Q: What does N12 give for Sn3GeO8 (space group P-4m2) (-2% biaxial strain in the (110) plane)?
A: The mean high-frequency relative permittivity is 3.914 and the static refractive index n(0) averaged over directions is 1.978.

Task: estimate the AK13 result for Ba$_{3}$OS$_{2}$Se$_{2}$Si (space group No. 8).
Answer: mean high-frequency relative permittivity 3.981 and static refractive index n(0) averaged over directions 1.995

Task: estimate the r2SCAN+D3(BJ)-ATM result for GaLuNb$_{2}$O$_{8}$ (space group No. 8).
Answer: mean high-frequency relative permittivity 4.203 and static refractive index n(0) averaged over directions 2.050

Q: What does r2SCAN+D4 give for CFLaO$_{3}$ (space group No. 189) (strained +2.4% in shear between [0001] and [11$\bar{2}$0])?
A: The mean high-frequency relative permittivity is 3.103 and the static refractive index n(0) averaged over directions is 1.761.

Task: estimate the DFT (PBEsol) result for Al$_{5}$AsP$_{2}$Sb$_{2}$ (space group No. 160) (remark: doubtful).
Answer: mean high-frequency relative permittivity 10.16, mean κ$_{lat}$ (T = 300 K) 22.55 W m⁻¹ K⁻¹, κ$_{L}$ (⊥ c, 300 K) 27.18 W m⁻¹ K⁻¹, κ$_{L}$,c(300 K) 13.29 W m⁻¹ K⁻¹, average κ$_{L}$ at room temperature (isotopically pure) 22.78 W m⁻¹ K⁻¹ and static refractive index n(0) averaged over directions 3.188

Q: What does DFT (r2SCAN) give for NaCu3SSe (space group P3m1) (remark: doubtful)?
A: The mean high-frequency relative permittivity is 6.457 and the static refractive index n(0) averaged over directions is 2.541.

Task: estimate the DFT (PBEsol) result for Br$_{3}$Cs$_{5}$FH (space group No. 8).
Answer: mean high-frequency relative permittivity 2.735 and static refractive index n(0) averaged over directions 1.654

Task: estimate the HLE16 result for Cs3NaS2 (space group P-4m2).
Answer: mean high-frequency relative permittivity 2.793 and static refractive index n(0) averaged over directions 1.671